Calculations on Pm₂NpN₄ in Pbam with r2SCAN meta-GGA yield a distance to the next valence band of its spin of 0.00 eV.

With r2SCAN+U, we obtain for NiZrTeO₆ in P3̄1c a distance to the next valence band of its spin of 0.10 eV.

With r2SCAN+rVV10, we obtain for NaCeP₂Se₆ in P2₁/c a distance to the next valence band of its spin of 0.00 eV and a distance to the valence top of the other spin of 0.69 eV.

With r2SCAN+U, we obtain for GdVO₃ in Pc a distance to the next valence band of its spin of 0.00 eV.

Calculations on Sr4LaMn5O15 in C2/m with r2SCAN+U yield a distance to the next valence band of its spin of 0.57 eV.

With r2SCAN meta-GGA, we obtain for Na₂Mn₂S₃ in C2/c a distance to the next valence band of its spin of 0.00 eV.

Calculations on CaAg₂NpCl₈ in P2/m with r2SCAN+rVV10 yield a distance to the next valence band of its spin of 0.07 eV.

With r2SCAN meta-GGA, we obtain for LiHgPd₂F₈ in C2/m a distance to the next valence band of its spin of 0.36 eV.

Calculations on Sr₃Ag₂Fe₂O₅Se₂ in I4/mmm with r2SCAN meta-GGA yield a distance to the next valence band of its spin of 0.00 eV.

Calculations on NaAg₂HfF₈ in P2/m with r2SCAN+rVV10 yield a distance to the next valence band of its spin of 0.34 eV.

With r2SCAN+U, we obtain for YFe₂CmO₆ in Pmc2₁ a distance to the next valence band of its spin of 0.01 eV.

With r2SCAN meta-GGA, we obtain for AgRu(SO₄)₂ in C2/m a distance to the next valence band of its spin of 0.29 eV.

Calculations on NH₄Co(HCO₂)Cl₂ in C2/c with r2SCAN+U+rVV10 yield a distance to the next valence band of its spin of 0.03 eV.

With r2SCAN+rVV10, we obtain for Cs₂Co₂PtSe₄ in Fmmm a distance to the next valence band of its spin of 0.23 eV.

Calculations on KCu2TcBr8 in P-1 with r2SCAN+rVV10 yield a distance to the next valence band of its spin of 0.09 eV.

With r2SCAN+U+rVV10, we obtain for KTiBr₄ in P1̄ a distance to the next valence band of its spin of 0.00 eV.